r2SCAN+rVV10 gives Bi in Cmcm, no. 63 a Bi 6s contribution to N(E_F) in states per eV per Bi atom of 0.032 and a Bi 6p contribution to N(E_F) in states per eV per Bi atom of 0.33.